Calculated properties

GGA-PBEsol gives triclinic ZnCu2Al2Te6 [No. 1] a volume of 27.7 Å³/atom. r²SCAN predicts that orthorhombic La2In5Ga [No. 38] has an interband ε2 (0.5 eV) of 49, an interband ε2 (0.75 eV) of 46, an interband ε2 (1 eV) of 57, an interband ε2 (1.25 eV) of 53, an interband ε2 (1.5 eV) of 47 and an interband ε2 (2 eV) of 24. r²SCAN+rVV10 gives Ti3InN [Pm-3m] a volume of 14.6 Å³/atom. r²SCAN predicts that tetragonal Ag8Se [No. 139] has a resistivity times mean free path along worst axis of 23.7 ×10⁻¹⁶ Ω m².